ScZr3O in Pm-3m by r2SCAN -> reflectivity (450 nm) 55 %, reflectivity (550 nm) 66 %, reflectivity (633 nm) 59 %, reflectivity (650 nm) 58 %
YAuSe2 in Ama2, orthorhombic by r2SCAN -> formation energy per atom -1.32 eV per atom
MgAg2SiS4 in P-42m by PET-OMat-S (machine-learned potential) -> formation energy per atom -0.64 eV per atom
Sr2Pd4Ge3Sb in P-4m2 by r2SCAN -> CIELAB lightness L* 83, a* (CIELAB colour) -5, b* value 20, chroma in the CIE L*a*b* colour space 20
fcc argon by r2SCAN -> me* 0.61 m_0; vs lab value: electron mass = 0.45 m_e (solid, from Wannier series of methyl iodide impurity, impurity absorption spectra)
C15 CaRh2 by r2SCAN -> ρ_calc 7.74 g cm⁻³, cohesive energy per atom 4.76 eV per atom, total DOS at the Fermi energy 0.84 per eV per atom
BaSr2CaRh in P4/mmm, tetragonal by r2SCAN -> nearest-neighbour Ca–Rh distance 2.88 angstrom, nearest-neighbour Sr–Rh distance 3.00 angstrom, nearest-neighbour Ba–Sr distance 4.16 angstrom
a-Si0.91Al0.09OxNy (N/(N+O) = 0.7) by r2SCAN (remark: a learned potential made the glass) -> static k value 7.67
RbEuS2O8 in C2/c, monoclinic, V_{O}^{0} (site 2 of 4), 48-atom cell, μi = μi(pure element) by HSE06 (remark: doubtful: it includes the strain energy of another functional's geometry) -> E_f 3.96 eV
PdSe8Cl2 in Pbca, orthorhombic by r²SCAN with spin–orbit coupling -> valence-band spin splitting Δv 0.00 meV, valence-band spin-splitting strength αv 0.00 eV Å, conduction-band spin splitting Δc 0.00 meV, conduction-band spin-splitting coefficient α 0.00 eV Å
SrAg5 in P6/mmm, hexagonal, (11-20) biaxial strain, ε = +1.5% by HSE06 (remark: without LO-TO splitting) -> highest Γ-point phonon frequency 173 1/cm
MoWO3 in R3c, rhombohedral by HSE06 -> formation energy per atom -1.59 eV per atom
CuGaTeSe in I212121, orthorhombic, (110) slab, CuGaTe2-terminated, with CuGaSe2 beneath, from the bulk band edges by r²SCAN+rVV10 -> surface electron affinity 4.35 eV
Ta2V3 in Fmmm, orthorhombic, at p = 12 GPa by HSE06 -> calculated band gap 0.00 eV
K2SrNb6Cl18 in R-3, rhombohedral, (01-12) slab, Cl-terminated, with K, 2 Cl and Nb beneath, from the bulk band edges by HSE06 -> surface ionization energy 5.14 eV
BaRh in R-3m by r²SCAN with spin–orbit coupling -> spin contribution to the magnetization 0.12 T
SnSiSe3 in R-3, rhombohedral by PBEsol -> bulk modulus K 42 GPa
potassium chlorosulfate in Pnma, orthorhombic by r2SCAN -> hole effective mass along the b axis 4.1 m_0
Cd2OSe in I-42d, tetragonal by r2SCAN -> nearest-neighbour Cd–O distance 2.21 angstrom, nearest-neighbour Cd–Se distance 2.65 angstrom
RhIn5 in Pmma, orthorhombic, Pb_{In} (site 2 of 4), 1 out of 20 by MS-B86bl (remark: doubtful: it includes the strain energy of another functional's geometry) -> substitution energy 0.12 eV
CaZnOSe in Pca21 by r2SCAN -> formation energy per atom -1.92 eV per atom
BiPdS in P213, cubic by r2SCAN -> rigidity modulus 33 GPa, elastic modulus 88 GPa
MnSnF6 in R-3, rhombohedral by HSE06+BSE (remark: not the ground state) -> binding energy Eb of the lowest-energy direct exciton 1.252 eV
K2Li(NH2)3 in P42/m, tetragonal by r2SCAN -> electron Fröhlich parameter αe 4.24, electron-polaron binding energy Eb 175 meV, effective mass of the electron polaron 1.4 m_0, average ħω_LO 39 meV
Ca4MgAl3 in Pbcm by r2SCAN -> 11 component of the elastic stiffness tensor in Voigt notation 75.2 GPa, 12 component of the elastic stiffness tensor in Voigt notation 26.7 GPa, 13 component of the elastic stiffness tensor in Voigt notation 14.6 GPa, 22 component of the elastic stiffness tensor in Voigt notation 72.5 GPa, 23 component of the elastic stiffness tensor in Voigt notation 18.6 GPa, 33 component of the elastic stiffness tensor in Voigt notation 69.8 GPa
Cr3RuN in Pm-3m, cubic by r2SCAN -> electric field gradient (EFG) Vzz at chromium nuclei -4.42 ×10²¹ V/m², η of the EFG at Cr 0.20, Cr quadrupolar coupling constant CQ (absolute value) 16.0 MHz, highest zero-field quadrupole resonance frequency of the Cr nuclei 8.07 MHz, electric field gradient (EFG) Vzz at ruthenium nuclei -0.78 ×10²¹ V/m², η of the EFG at Ru 0.00
K3Sc(PO4)2 in P-3, trigonal by r2SCAN -> electric field gradient (EFG) Vzz at phosphorus nuclei -2.70 ×10²¹ V/m², η of the EFG at P 0.22
Cs3Na3MgI8 in R-3m by r²SCAN+rVV10 -> electric field gradient (EFG) Vzz at cesium nuclei -9.23 ×10²¹ V/m², η of the EFG at Cs 0.16, Cs quadrupolar coupling constant CQ (absolute value) 0.765 MHz, highest zero-field quadrupole resonance frequency of the Cs nuclei 0.164 MHz, electric field gradient (EFG) Vzz at sodium nuclei 0.23 ×10²¹ V/m², η of the EFG at Na 0.03
Ca2HfSnO6 in P21/c, monoclinic, electrons by HSE06 with spin–orbit coupling -> absolute Seebeck coefficient S(T = 600 K) at doping level N = 1e+18 cm⁻³ -571 uV/K, absolute Seebeck coefficient S(T = 600 K) at doping level N = 1e+19 cm⁻³ -377 uV/K, absolute Seebeck coefficient S(T = 600 K) at doping level N = 1e+20 cm⁻³ -207 uV/K, absolute Seebeck coefficient S(T = 600 K) at doping level N = 1e+21 cm⁻³ -87 uV/K
La2Pt6As in C2/m by r2SCAN -> nearest-neighbour Pt–As distance 2.51 angstrom, nearest-neighbour La–Pt distance 3.00 angstrom
Te2SeO7 in Pmn21, N on O's site, site 4b at 0.16 0.43 0.24, in equilibrium with the phases into which the crystal would decompose by r²SCAN+rVV10 with HSE06 band edges -> defect formation energy at mid-gap 3.55 eV
AgAl6 in P-1, triclinic by r2SCAN -> bare conduction-electron plasma energy Ep 9.70 eV, minimum Drude plasma frequency over polarization directions 9.07 eV, lowest volume plasmon energy Ep 15.57 eV, plasmonic figure of merit −ε′/ε″ at 633 nm 0.94, opaque-surface solar absorptance α_sol 14 %, visible transmittance T_vis at a film thickness of 10 nm 9 %